DFT results

DFT (r2SCAN) gives Sc2VIr5B2 (scandium vanadium iridium boride) [P4/mbm, No. 127] an interband ε2 (0.5 eV) of 19, an interband ε2 (0.75 eV) of 20, an interband ε2 (1 eV) of 18, an interband ε2 (1.25 eV) of 20, an interband ε2 (1.5 eV) of 23 and an interband ε2 (2 eV) of 26.
r²SCAN+rVV10 predicts that SnSbAs [P3m1, No. 156] has an interband ε2 (0.5 eV) of 105, an interband ε2 (0.75 eV) of 90, an interband ε2 (1 eV) of 47, an interband ε2 (1.25 eV) of 34, an interband ε2 (1.5 eV) of 27 and an interband ε2 (2 eV) of 13.
r²SCAN+rVV10 predicts that BaAgTe2Se4 [I-42m, No. 121] has an interband ε2 (0.5 eV) of 61, an interband ε2 (0.75 eV) of 32, an interband ε2 (1 eV) of 15, an interband ε2 (1.25 eV) of 9.9, an interband ε2 (1.5 eV) of 6.8 and an interband ε2 (2 eV) of 5.7.
DFT (r2SCAN) gives intermetallic Sc2Ni3Ga [P63/mmc, No. 194] an interband ε2 (3 eV) of 11 and an interband ε2 (5 eV) of 6.4.
DFT (r2SCAN) gives CaNi3Zn2 [P6/mmm] an interband ε2 (0.5 eV) of 29, an interband ε2 (0.75 eV) of 40, an interband ε2 (1 eV) of 31, an interband ε2 (1.25 eV) of 43, an interband ε2 (1.5 eV) of 24 and an interband ε2 (2 eV) of 13.
DFT (r2SCAN) predicts that As3P [Pmm2, No. 25] has an interband ε2 (0.5 eV) of 71, an interband ε2 (0.75 eV) of 48, an interband ε2 (1 eV) of 36, an interband ε2 (1.25 eV) of 30, an interband ε2 (1.5 eV) of 26 and an interband ε2 (2 eV) of 22.
DFT (r2SCAN) predicts that MnNiPdPt [Pmmm] has an interband ε2 (3 eV) of 15 and an interband ε2 (5 eV) of 5.3.
DFT (r2SCAN) gives intermetallic TaW6Mo5 [Immm, No. 71] an interband ε2 (0.5 eV) of 53, an interband ε2 (0.75 eV) of 32, an interband ε2 (1 eV) of 27, an interband ε2 (1.25 eV) of 26, an interband ε2 (1.5 eV) of 29 and an interband ε2 (2 eV) of 25.